r2SCAN with HSE06 band edges predicts that substitutional chromium on the zinc site (CrZn) in monoclinic ZnSiO3 pyroxene (4e site, x = 0, y = 0.77, z = 0.25, in the growth limit that most favours the defect) has a defect formation energy of the +4 charge state for EF at the valence band edge of -2.74 eV, a defect formation energy of the +3 charge state for EF at the valence band edge of -3.47 eV, a defect formation energy of the +2 charge state for EF at the valence band edge of -3.34 eV, a defect formation energy of the +1 charge state for EF at the valence band edge of -2.22 eV and a defect formation energy of the 0 charge state for EF at the valence band edge of 1.15 eV.
r²SCAN predicts that GaRh3CaGe (P-6m2) has a density of states at the Fermi energy of 0.46 per eV per atom.
r²SCAN gives hole self-trapping in IrRhHf2As2 (Pm) (remark: no self-trapped carrier was found) a self-trapping energy of 0.00 eV.
r2SCAN with HSE06 band edges predicts that substitutional chlorine on the oxygen site (ClO) in Mo4La3O16F (P-1) (Wyckoff site 2i, x = 0.45, y = 0.83, z = 0.0) (remark: further charges may be stable) has a ZPL energy for hole capture by the 0 charge state of 3.83 eV, a dFC (hole capture, initial charge state 0) of 1.24 eV, a mean phonon energy of the q → q + 1 hole-capture transition with q = 0 of 68 meV, a classical barrier for nonradiative hole capture in charge state 0 of 1.36 eV, a photoluminescence peak energy for radiative recombination of a valence-band hole with the defect in charge state 0 of 2.59 eV and a PL FWHM (300 K, hole capture, initial charge 0) of 0.73 eV.
r2SCAN+rVV10 gives the cubic GaP(110)/tetragonal AlGaAs2(112) [zincblende (110)] interface, fit 2 a separation work of 1.94 J/m2, a minimum film–substrate interatomic distance of 2.37 Å and an interfacial dipole shift of 0.09 eV.
r²SCAN predicts that AgBa3Te2O9 (P-3m1) has an interband part of Im ε(ω) at a photon energy of 0.5 eV of 0.00, an interband part of Im ε(ω) at a photon energy of 0.75 eV of 0.00, an interband part of Im ε(ω) at a photon energy of 1 eV of 0.08, an interband part of Im ε(ω) at a photon energy of 1.25 eV of 0.49, an interband part of Im ε(ω) at a photon energy of 1.5 eV of 0.45 and an interband part of Im ε(ω) at a photon energy of 2 eV of 2.4.
HSE06 gives Nb3Ni2 (P63/mmc) a density of electronic states g(E) within roughly 0.2 eV on either side of the Fermi level of 0.731 states/eV per atom.
PBE0 gives the gallium-silicon pair (GaZr–SiZr) in m-ZrO2 (remark: some electrons of Ga_Zr–Si_Zr(-3) may be the host's own; the host may rearrange around Ga_Zr–Si_Zr(-3); a level of Ga_Zr–Si_Zr may be missing) a (-3/-1) CTL above the VBM of 5.50 eV.
r²SCAN gives Sn3PdNi2La3 (P-62m) an electric field gradient Vzz at La of 5.75 ×10²¹ V/m², a lanthanum electric field gradient (EFG) asymmetry parameter of 0.49, a La quadrupolar coupling constant CQ (absolute value) of 28.7 MHz, a max. NQR freq. (La) of 5.98 MHz, an electric field gradient Vzz at Ni of 7.69 ×10²¹ V/m² and a nickel electric field gradient (EFG) asymmetry parameter of 0.00.
HSE06 predicts that ferroelectric orthorhombic HfO2 (under biaxial strain of +1% in the (100) plane) has a theoretical energy gap of 6.0 eV. In experiments on unstrained HfO2 (phase not stated), the band gap is 5.68 eV (approximate value).
r²SCAN predicts that Pt8LaCa3 (R3m) has a DOS(EF) (with SOC) of 0.85 per eV per atom and a binding energy per atom relative to free atoms (SOC included) of 5.31 eV atom⁻¹.
r2SCAN+D3(BJ) gives Cu2Si2S3O3 (Pmm2) (remark: doubtful: the cell and its end members may not have kept one structure) a mixing energy relative to CuSiO3 and CuSiS3 in the Pmma structure of 135.6 meV per atom.
HSE06 predicts that Na2InRhCl6 (R3) has a max. atomic spin moment ms of 1.719 μ_B.
r²SCAN predicts that Ba2YbB2O6Cl (P2_1/m) has a magnetic moment of 0.1 Bohr magnetons per atom.
vdW-DF2 gives Hf3TiSe8 (R-3m) (at 4.5 GPa) a density of electronic states g(E) within roughly 0.4 eV on either side of the Fermi level of 0.193 states/eV per atom.
r²SCAN predicts that PtLiNaF6 (P-31c) has an electric field gradient Vzz at Na of 0.47 ×10²¹ V/m², a sodium electric field gradient (EFG) asymmetry parameter of 0.00, a Na quadrupolar coupling constant CQ (absolute value) of 1.19 MHz, a max. NQR freq. (Na) of 0.597 MHz, an electric field gradient Vzz at Li of 0.037 ×10²¹ V/m² and a lithium electric field gradient (EFG) asymmetry parameter of 0.00.